Q: What does r²SCAN give for Cu4 Ga5 Gd2 P9 [R3m]?
A: The cell volume (hexagonal axes) is 1130 Å³ and the number of atoms in the cell is 60.

Task: estimate the WC result for cubic LaFeO3 [Pm-3m] (remark: doubtful).
Answer: conventional cell volume 55.77 Å³, number of atoms in the cell 5 and volume per atom 11.15 Å³

Q: What does r²SCAN give for InNbO4 (indium niobate) [C2/m]?
A: The cell volume is 342.9 Å³ and the number of atoms in the cell is 24.

Task: estimate the GGA-PBEsol result for H6 In1 La1 [R-3m].
Answer: cell volume (hexagonal axes, Z = 3) 247.3 Å³